- TaNbMo2 (Pm): PET-OMat-S (machine-learned potential) cell volume 67.68 Å³, number of formula units Z 1
- Pb7S6Se (R3m): PBE volume of the conventional unit cell (hexagonal axes) 1506 Å³, number of atoms in the cell 42
- PbSi5 (Fmm2): MACE-MPA-0 (machine-learned potential) cell volume (48 atoms) 1200 Å³, volume per atom 24.99 Å³
- Ca2AlTaO6 (Fm-3m): PBEsol unit cell volume (Z = 4) 449.6 Å³
- Ag16Ta15TcO48 (P1): r2SCAN cell volume V (Z = 1) 966.4 Å³, volume per atom 12.08 Å³
- ordered AlP0.5As0.5 (R-3m): MACE-MPA-0 (machine-learned potential) unit cell volume (hexagonal axes, 12 atoms) 206.5 Å³
- HgZnSe2 (I-42d): r2SCAN cell volume 413.5 Å³, number of formula units Z 4
- CeCu3Mn4O12 (Im-3): r2SCAN cell volume (40 atoms) 386.8 Å³
- ZrRuIrIn (I-4m2): PBEsol unit cell volume 132.7 Å³, number of formula units Z 2
- Cd2AsBr (R3m): r²SCAN+D3(BJ) unit cell volume (hexagonal axes) 366.0 Å³, number of atoms in the cell 12, volume per atom 30.50 Å³
- Fe2Rh5ZnB2 (P4/mbm): r2SCAN unit cell volume 243.8 Å³, number of atoms in the cell 20, volume per atom 12.19 Å³
- ScPdCdZn (F-43m): mBEEF volume of the unit cell (Z = 4) 278.5 Å³
- HgTe (mercury telluride) (Pnma): r²SCAN+rVV10 volume of the unit cell (8 atoms) 259.0 Å³, volume per atom 32.38 Å³
- Pb2ZrTiO6 (PZT 50/50) (I4/m): LDA+U unit-cell volume 256.0 Å³, number of atoms in the cell 20
- Y2MnPt9 (P4/mmm): r2SCAN conventional cell volume 197.8 Å³, number of atoms in the cell 12, volume per atom 16.48 Å³
- PbHg6S7 (R3m): PBE volume of the unit cell (hexagonal axes) 1184 Å³, number of formula units Z 3
- rock-salt lead sulfide: PBEsol unit-cell volume 205.6 Å³, number of atoms in the cell 8
- KP (P212121): r²SCAN+rVV10 unit cell volume (16 atoms) 434.1 Å³, volume per atom 27.13 Å³
- In2Au2Pd (P-3m1): mBEEF cell volume V 100.5 Å³, number of formula units Z 1
- Ca3SiO (Imma): PBEsol cell volume (Z = 4) 406.5 Å³
- Cu3Co9O16 (C222): r2SCAN volume of the unit cell 516.3 Å³, number of atoms in the cell 56
- Co2CdGe2 (P-3m1): SevenNet-l3i5 (machine-learned potential) cell volume V 76.44 Å³, number of atoms in the cell 5
- Co3PtNi4 (Cm): PBEsol conventional cell volume 178.1 Å³, number of formula units Z 2, volume per atom 11.13 Å³
- NaBeAs (P63/mmc): vdW-DF3-opt1 unit-cell volume 111.0 Å³, number of formula units Z 2